DFT results

rhombohedral CdZn$_3$Se$_4$ (space group R3m) by Stillinger-Weber (force field) → lowest optical phonon at the zone centre (negative if imaginary) 47.70 cm⁻¹